Formula; Space group; Method; Result
PtIrTe3; R-3m; r²SCAN+rVV10; "Im ε_inter at ħω = 3 eV 14; Im ε_inter at ħω = 5 eV 7.3"
Hf2TaB6; P6/mmm, No. 191; r²SCAN; "Im ε_inter at ħω = 0.5 eV 24; Im ε_inter at ħω = 0.75 eV 27; Im ε_inter at ħω = 1 eV 21; Im ε_inter at ħω = 1.25 eV 17; Im ε_inter at ħω = 1.5 eV 16; Im ε_inter at ħω = 2 eV 12"
Cr2CoIr; P4/mmm, No. 123; r²SCAN; "Im ε_inter at ħω = 3 eV 29; Im ε_inter at ħω = 5 eV 7.9"
TiCrPt6; P4/mmm, No. 123; r²SCAN; "Im ε_inter at ħω = 0.5 eV 72; Im ε_inter at ħω = 0.75 eV 51; Im ε_inter at ħω = 1 eV 37; Im ε_inter at ħω = 1.25 eV 50; Im ε_inter at ħω = 1.5 eV 45; Im ε_inter at ħω = 2 eV 31"
Y6PTe3S2; C2/m, No. 12; r²SCAN+rVV10; "Im ε_inter at ħω = 3 eV 4.5; Im ε_inter at ħω = 5 eV 8.3"
PtAlTeO6; P4_2nm, No. 102; r²SCAN; "Im ε_inter at ħω = 3 eV 1.4; Im ε_inter at ħω = 5 eV 3.4"
Ti2AgZn; P4/mmm, No. 123; r²SCAN; "Im ε_inter at ħω = 0.5 eV 57; Im ε_inter at ħω = 0.75 eV 47; Im ε_inter at ħω = 1 eV 26; Im ε_inter at ħω = 1.25 eV 20; Im ε_inter at ħω = 1.5 eV 17; Im ε_inter at ħω = 2 eV 17"
CuGaAl; P4/nmm; r²SCAN; "Im ε_inter at ħω = 0.5 eV 67; Im ε_inter at ħω = 0.75 eV 34; Im ε_inter at ħω = 1 eV 14; Im ε_inter at ħω = 1.25 eV 9.9; Im ε_inter at ħω = 1.5 eV 9.0; Im ε_inter at ħω = 2 eV 12"
Ni2Zn2Al; Imma; r²SCAN; "Im ε_inter at ħω = 0.5 eV 60; Im ε_inter at ħω = 0.75 eV 27; Im ε_inter at ħω = 1 eV 37; Im ε_inter at ħω = 1.25 eV 24; Im ε_inter at ħω = 1.5 eV 19; Im ε_inter at ħω = 2 eV 11"
HfCu2Zn2; Pmmn; r²SCAN; "Im ε_inter at ħω = 3 eV 13; Im ε_inter at ħω = 5 eV 7.9"
Cu2Au5Si; Cmcm, No. 63; r²SCAN; "Im ε_inter at ħω = 3 eV 9.8; Im ε_inter at ħω = 5 eV 5.3"
LaRhPdIn; P-3m1, No. 164; r²SCAN; "Im ε_inter at ħω = 0.5 eV 80; Im ε_inter at ħω = 0.75 eV 40; Im ε_inter at ħω = 1 eV 31; Im ε_inter at ħω = 1.25 eV 23; Im ε_inter at ħω = 1.5 eV 18; Im ε_inter at ħω = 2 eV 12"
SrAg6Sn6; Immm; r²SCAN; "Im ε_inter at ħω = 3 eV 13; Im ε_inter at ħω = 5 eV 3.6"
IrCuSn4; I4/mcm; r²SCAN; "Im ε_inter at ħω = 0.5 eV 35; Im ε_inter at ħω = 0.75 eV 27; Im ε_inter at ħω = 1 eV 42; Im ε_inter at ħω = 1.25 eV 41; Im ε_inter at ħω = 1.5 eV 35; Im ε_inter at ħω = 2 eV 32"
La3PdIn12; P4/mmm, No. 123; r²SCAN; "Im ε_inter at ħω = 3 eV 10; Im ε_inter at ħω = 5 eV 6.7"
Co2AlB2; P4/mbm, No. 127; r²SCAN; "Im ε_inter at ħω = 3 eV 11; Im ε_inter at ħω = 5 eV 11"